| crystal | symmetry | method | remark | result |
|---|---|---|---|---|
| NiAuAg2 | R3m, No. 160 | EAM (force field) | - | unit-cell volume (hexagonal axes, Z = 3) 189.3 Å³ |
| AgCuGa2Te3Se | Pc, No. 7 | PBEsol | - | conventional cell volume (Z = 2) 432.0 Å³ |
| La2Ag3Zn | Cm | PBEsol | - | unit-cell volume 272.6 Å³; number of formula units Z 2; volume per atom 22.72 Å³ |
| KSbClF3 | Pbca, No. 61 | PBE0 | - | cell volume 993.6 Å³; number of atoms in the cell 48; volume per atom 20.70 Å³ |
| AgPdPb8 | C222, No. 21 | EAM (force field) | - | conventional cell volume (Z = 2) 585.2 Å³ |
| SnGeSeTe | Pm | r²SCAN+rVV10 | - | unit cell volume 223.5 Å³; number of formula units Z 2 |
| Pb2HfTiO6 | Imm2, No. 44 | SevenNet-l3i5+D3(BJ) (machine-learned potential) | - | unit cell volume 284.7 Å³; number of formula units Z 2 |
| Nb4CN | P2_1/m, No. 11 | PET-OMat-S (machine-learned potential) | - | unit-cell volume (Z = 2) 169.8 Å³ |
| ZrNbPd2Si4 | Pm | WC | - | conventional cell volume (Z = 1) 125.4 Å³; volume per atom 15.67 Å³ |
| InRuGa | Cmcm, No. 63 | PET-OMat-S (machine-learned potential) | - | cell volume 206.2 Å³; number of formula units Z 4 |
| CoNi2CuPt | C2, No. 5 | EAM (force field) | - | cell volume 230.2 Å³; number of atoms in the cell 20 |
| HfTi2GeO8 | C2/m, No. 12 | PET-OMAD-S (machine-learned potential) | - | cell volume V 253.8 Å³; number of atoms in the cell 24 |
| VCrAs2 | Pmc21 | r2SCAN | - | conventional cell volume 116.2 Å³; number of formula units Z 2 |
| MgSrZn2O4 | I-42m | PBEsol | - | cell volume 201.3 Å³; number of formula units Z 2 |
| C16H4Br4N4 | P-1, No. 2 | PET-OMAD-S+D3(BJ) (machine-learned potential) | doubtful: it relaxed to a cell whose proportions differ from the given one's by over 8% | unit-cell volume 360.9 Å³; number of formula units Z 1 |
| Co | Fm-3m | PBE | - | volume of the conventional unit cell (4 atoms) 43.93 Å³ |